DFT results

Cu3Sn in P63/mmc, #194, iron-on-tin substitution, 1 in 6
functional: DFT-r2SCAN
density of states within about 0.4 eV of the Fermi level: 0.308 states/eV per atom
spin polarisation near the Fermi level: -14.21 %
net spin moment of the cell: 3.234 μB
largest spin moment on one atom: 3.209 μB

EuCo2Ga3 in Cmcm, #63
functional: DFT-r2SCAN
interband ε2 (3 eV): 13
interband ε2 (5 eV): 9.3

gadolinium oxide (Gd2O3) in R-3c, #167
functional: DFT-r2SCAN
rms displacement at 298 K (Gd, c): 0.073 Å
rms displacement at 298 K (Gd, perpendicular to c): 0.066 Å
rms displacement at 298 K (O, c): 0.090 Å
rms displacement at 298 K (O, perpendicular to c): 0.081 Å

WMoAuAl5 in Pmm2
functional: DFT-r2SCAN
bulk modulus: 165 GPa

Ti2In5/AlAs (001) stack
functional: DFT-r2SCAN
interface energy: 0.91 J/m²

TiNi2Ga in P4/mmm, #123, +0.8% biaxial strain in the (001) plane
functional: PET-OMat-S (machine-learned potential)
energy relative to the unstrained cell: 0.717 meV/atom
mean in-plane stress, positive in tension: 1.104 GPa

AgCu4F7 in Imm2, #44
functional: DFT-HSE06
sizes of the largest moments within atomic spheres (Cu): 0.79 μB

PaSe4Br6 in P-1, #2
functional: r2SCAN+rVV10 shifted to the HSE06 gap
direct absorption at 589 nm: 1.1 per μm

Sn3Si2Ge in Imm2, -1% biaxial strain in the (001) plane
functional: PBE0-1/3
remark: without LO-TO splitting
top optical phonon: 408 cm⁻¹

Sc in place of Al or Ga at the interface of Al0.5Ga0.5As on GaAs(001), 0.78×10¹⁴ per cm²
functional: DFT-r2SCAN
segregation energy (from the interior of GaAs): -0.10 eV
segregation energy (from the interior of Al0.5Ga0.5As): 0.04 eV
shift of the band offsets (Al0.5Ga0.5As less GaAs): 0.01 eV

Ba8CuAu2 in C2/m, #12
functional: DFT-r2SCAN
calculated band gap: 0.00 eV

Mg2PdSn in P4/mmm, #123
functional: DFT-r2SCAN
field gradient Vzz (Mg): 0.28 ×10²¹ V/m²
field gradient's asymmetry (Mg): 0.00
quadrupole coupling size (Mg): 1.36 MHz
highest NQR line (Mg): 0.408 MHz
field gradient Vzz (Pd): 3.55 ×10²¹ V/m²
field gradient's asymmetry (Pd): 0.00

TiHfSb in I4mm, #107
functional: AM05
density of states within about 0.2 eV of the Fermi level: 1.029 states/eV per atom
mean Fermi velocity: 2.329 10⁵ m/s
Drude plasma energy (mean over directions): 3.037 eV
Drude plasma energy (in the basal plane): 2.619 eV
Drude plasma energy (along c): 3.734 eV
resistivity times mean free path, ρλ (mean over directions): 14.37 10⁻¹⁶ Ω m²

CaIrPtGe2 in I-4m2
functional: DFT-r2SCAN
interband ε2 (0.5 eV): 27
interband ε2 (0.75 eV): 34
interband ε2 (1 eV): 28
interband ε2 (1.25 eV): 23
interband ε2 (1.5 eV): 18
interband ε2 (2 eV): 17

U2Ti in P6/mmm
functional: DFT-r2SCAN
net moment: 0.00 μB per atom

YFeRu in Imma, #74
functional: DFT-r2SCAN
states at the Fermi level: 0.73 per eV per atom

Ca3Pt4Si4 in Immm, (011) surface, ending in Ca over Pt
functional: DFT-r2SCAN
work function: 3.71 eV

VCr2AlB4 in Pmmm, #47
functional: DFT-PBEsol
bulk modulus: 260 GPa

C2H14F4O5TeZr in P-1, #2
functional: DD-RSH-CAM
calculated band gap: 7.79 eV

ScPt4In3 in I4/mmm, #139
functional: DFT-r2SCAN
mean Bader charge (Sc): 1.70 e
mean Bader charge (Pt): -1.06 e
mean Bader charge (In): 0.84 e

Fe5B2P in I4/mcm
functional: r2SCAN + SOC
spin magnetisation: 1.66 T
measured: saturation moment per atom 1.08 μB (tetragonal, extrapolated to 0 K)

La2IrCuAs2O2 in P-4m2, #115
functional: DFT-HSE06
calculated band gap: 0.00 eV

ScIn2Te4 in R-3m, #166
functional: r2SCAN+rVV10
net moment: 0.00 μB per atom

Ti2Zn in P63/mmc, #194
functional: DFT-PBEsol
lowest optical phonon at the zone centre (negative if imaginary): 43.67 cm⁻¹

ordered GaSe0.5S0.5 in R3m, #160, +2% biaxial strain in the (0001) plane, other dimensions held
functional: PET-OMat-S+D3(BJ) (machine-learned potential)
lowest optical phonon at the zone centre (negative if imaginary): 56.23 cm⁻¹

Y7ThN8 in P4332, #212
functional: DFT-r2SCAN
calculated band gap: 0.00 eV

Zr2Co3Ir in R-3m, #166
functional: DFT-r2SCAN
log moment slope with log volume: 1.14
hydrostatic bulk modulus: 168 GPa

Rb4NaNp3O12 in Im-3m, #229
functional: DFT-r2SCAN
net moment: 0.00 μB per atom

TiSi2O6 in C2/c, #15, fluorine-on-oxygen substitution, site 8f at 0.14 0.24 0.22
functional: r2SCAN with HSE06 band edges
remark: further charges may be stable
emission width at 300 K (hole capture at charge 0): 0.69 eV

Ba2PdCuAl6 in R-3m, #166
functional: DFT-r2SCAN
shear modulus: 40.4 GPa
Young's modulus: 99.9 GPa
Poisson ratio: 0.24
density: 4.42 g/cm³
hydrostatic bulk modulus: 62.9 GPa
universal anisotropy index: 0.33

VSF3 in P21/c
functional: r2SCAN+U
bulk modulus: 44 GPa

gallium(III) telluride (Ga2Te3) in Cc, #9, at 300 K
functional: r2SCAN+rVV10
frequency below which heat is carried in 100 nm grains (50%): 37 cm-1
frequency below which heat is carried in 100 nm grains (90%): 74 cm-1